Calculated properties

| Crystal | Symmetry | System | Functional | Remark | Result | experiment |
|---|---|---|---|---|---|---|
| Ge_Si at the NiSi2(001)/Si(001) interface | - | areal density 0.84 × 10¹⁴ cm⁻² | r²SCAN | an idealized interface; this method failed its lab check | energy change on moving the impurity from bulk silicon to the interface 0.00 eV; dopant energy at the interface relative to that in bulk NiSi2 -0.55 eV; n-type SBH modulation by the interfacial dopant, relative to the undoped contact -0.01 eV | - |
| HfZr2Pd4P4 | Pm | - | r²SCAN | - | elastic constant C44 75.2 GPa; elastic constant C55 58.5 GPa; elastic constant C66 88.7 GPa; elastic constant C15 0.3 GPa; elastic constant C25 -2.6 GPa; elastic constant C35 8.4 GPa | - |
| ScTiRh | P4/nmm | - | r²SCAN | - | Fermi-level density of states 0.54 per eV per atom | - |
| kesterite CZTS | - | Re replacing Cu (Re_Cu) (site 2 of 2), sublattice concentration 1/8 | r²SCAN+SOC | - | energy of substitution 3.34 eV | - |
| CaTiN2 | I-42d | - | HSE | - | calculated smallest direct gap 3.83 eV | - |
| CuS2 (copper disulfide) | Pnnm | (101) face, terminated by S over Cu | r²SCAN | - | work function φ 5.30 eV | - |
| La6CuSn2 | P-62m | - | r²SCAN | - | principal EFG component Vzz at the Cu site 1.67 ×10²¹ V/m²; EFG asymmetry parameter η at the Cu site 0.00; modulus of the copper nuclear quadrupole coupling e²Qq/h 8.87 MHz; Cu NQR frequency ν_NQR (highest line) 4.44 MHz; principal EFG component Vzz at the Sn site -2.32 ×10²¹ V/m²; EFG asymmetry parameter η at the Sn site 0.01 | - |
| Sr2Cu(AsO4)2 | C2/m | at 300 K | r²SCAN | - | median mean free path of heat-carrying phonons 8.0 nm; κ-weighted median phonon speed 2.4 km s⁻¹; thermal-conductivity-weighted median phonon lifetime 3.0 ps | - |
| YRu2P2 | I4/mmm | - | r²SCAN | - | min. optical phonon freq. at Γ (imag. as negative) 95.94 cm⁻¹ | - |
| Li3PO4 | I-42m | - | r²SCAN | - | mass density 2.515 g/cm³; avg. NN distance rNN 1.700 Å; a-axis length 4.321 Å; c 8.191 Å; mean distance between the phosphorus site and the 4 closest atoms 1.547 Å | Li3PO4 (orthorhombic): density = 2.46 g/cm³ (298 K) |
| LaScO2S | P4mm | - | r²SCAN | - | r2SCAN gap without SOC 3.52 eV | - |
| H-terminated diamond(110)/ZrVSi interface | - | - | r²SCAN with HSE06 band edges | this method failed its lab check | Schottky barrier to the conduction band 4.85 eV; Schottky barrier to the valence band 0.44 eV | - |